Computed values

- Ra2AuBi (Fm-3m), carriers: holes: PBEsol, with HSE06's band energies mobility of holes along the most favourable axis, computed using full matrix elements 140 cm² V⁻¹ s⁻¹, hole weighted mobility μw 210 cm² V⁻¹ s⁻¹, momentum relaxation time τm for holes 25 fs, abs(S) at nh = 10¹⁸ cm⁻³ (same model) 490 μV/K, ρ_acoustic/ρ_total for holes, to the nearest 5% 10 %, hole density-of-states effective mass (HSE06 bands) 1.30 m_0
- KLiTe (P-6m2), carriers: holes: PBEsol, with HSE06's band energies mobility of holes along the most favourable axis, computed using full matrix elements 20 cm² V⁻¹ s⁻¹, ab-plane hole mobility μh for tetragonal, trigonal or hexagonal symmetry 20 cm² V⁻¹ s⁻¹, hole mobility μh along the tetragonal, trigonal or hexagonal c axis 4 cm² V⁻¹ s⁻¹, weighted hole mobility μ(m*_DOS/me)^(3/2) 15 cm² V⁻¹ s⁻¹, momentum relaxation time τm for holes 6 fs, abs(S) at nh = 10¹⁸ cm⁻³ (same model) 480 μV/K
- zinc-blende AlAs (F-43m), carriers: holes: PBEsol, with HSE06's band energies mobility of holes along the most favourable axis, computed using full matrix elements 210 cm² V⁻¹ s⁻¹, weighted hole mobility μ(m*_DOS/me)^(3/2) 180 cm² V⁻¹ s⁻¹, momentum relaxation time τm for holes 67 fs, abs(S) at nh = 10¹⁸ cm⁻³ (same model) 420 μV/K, relative contribution of acoustic phonons to the hole resistivity 25 %, hole density-of-states effective mass (HSE06 bands) 0.91 m_0
- 4H-PbI2, carriers: holes: PBEsol, with HSE06's band energies mobility of holes along the most favourable axis, computed using full matrix elements 24 cm² V⁻¹ s⁻¹, mobility of holes parallel to the basal plane 23 cm² V⁻¹ s⁻¹, hole mobility μh along the tetragonal, trigonal or hexagonal c axis 24 cm² V⁻¹ s⁻¹, weighted hole mobility μ(m*_DOS/me)^(3/2) 10 cm² V⁻¹ s⁻¹, momentum relaxation time τm for holes 9 fs, abs(S) at nh = 10¹⁸ cm⁻³ (same model) 420 μV/K
- BeO (F-43m), carriers: holes: PBEsol, with HSE06's band energies mobility of holes along the most favourable axis, computed using full matrix elements 75 cm² V⁻¹ s⁻¹, weighted hole mobility μ(m*_DOS/me)^(3/2) 530 cm² V⁻¹ s⁻¹, momentum relaxation time τm for holes 69 fs, ρ_acoustic/ρ_total for holes, to the nearest 5% 30 %, hole density-of-states effective mass (HSE06 bands) 3.68 m_0